Hg (rhombohedral) | measured | Sommerfeld coefficient 1.91 mJ/(mol K²)
Mn | measured | Sommerfeld coefficient 12.8 mJ/(mol K²)
LaRhSb | measured | Sommerfeld coefficient 7.71 mJ/(mol K²)
Ti0.1Nb0.9 (normal state) | measured | Sommerfeld coefficient 10.33 mJ/(mol K²)
BiLa (Fm-3m, NaCl type) | measured | Sommerfeld coefficient 0.95 mJ/(mol K²)
Sc | measured | Sommerfeld coefficient 10.8 mJ/(mol K²)
Re | measured | Sommerfeld coefficient 2.3 mJ/(mol K²)
CeRu2Si2 (approximate value) | measured | Sommerfeld coefficient 400 mJ/(mol K²)